At the r2SCAN meta-GGA level, defect chalcopyrite Al$_2$HgS$_4$ shows a shortest Al–S bond length of 2.26 Å and a shortest Hg–S bond length of 2.56 Å.

According to r2SCAN meta-GGA, the (001) surface of TiTaGe (space group I4/mmm) (7.1 Å film) has an average DOS within approximately ±0.2 eV of the Fermi level of 0.708 states/eV per atom.

At the HSE06+SOC level, p-type carriers in cubic ZrPbO$_3$ (space group Pm$\bar{3}$m, no. 221) shows an absolute Seebeck coefficient S(T = 600 K) at doping level N = 1e+18 cm⁻³ of 693 uV/K, an absolute Seebeck coefficient S(T = 600 K) at doping level N = 1e+19 cm⁻³ of 496 uV/K, an absolute Seebeck coefficient S(T = 600 K) at doping level N = 1e+20 cm⁻³ of 310 uV/K and an absolute Seebeck coefficient S(T = 600 K) at doping level N = 1e+21 cm⁻³ of 174 uV/K.

At the MS-PBEl level, Sc$_2$Ba$_2$AsP (space group Imma, no. 74) shows an average DOS within approximately ±0.4 eV of the Fermi level of 0.898 states/eV per atom.

Experimentally, HfO2 (phase not stated) has a refractive index of 1.95 (infrared). According to HSE06+BSE, the hafnium oxide HfO$_2$ (space group C2/m, no. 12) has a lowest direct exciton binding energy of 1.085 eV, a lowest optically allowed excitonic transition energy of 5.774 eV and a refractive index at 589 nm including excitonic effects of 2.016.

At the r2SCAN meta-GGA level, Sc2AuSn (space group I4/mmm) shows a Sc 3d PDOS per atom integrated over occupied states of 1.9, an occupied Sc 3d band center relative to the Fermi level of -1.81 eV, an Au 5d PDOS per atom integrated over occupied states of 9.6, an occupied Au 5d band center relative to the Fermi level of -4.96 eV, a Sn 5s PDOS per atom integrated over occupied states of 1.4 and an occupied Sn 5s band center relative to the Fermi level of -7.90 eV.

At the r2SCAN meta-GGA level, Hf$_4$FePd$_{15}$ intermetallic (space group P4/mmm, no. 123) shows an enthalpy of formation of -0.74 eV/atom.

At the HSE06+SOC level, p-type carriers in Cd$_3$SiO$_5$ (space group P4/nmm, no. 129) shows a (S²σ/τ)_max at room temperature of 27 ×10¹⁰ W/(m K² s), a (S²σ/τ)_max at T = 600 K of 59 ×10¹⁰ W/(m K² s) and a (S²σ/τ)_max at T = 900 K of 77 ×10¹⁰ W/(m K² s).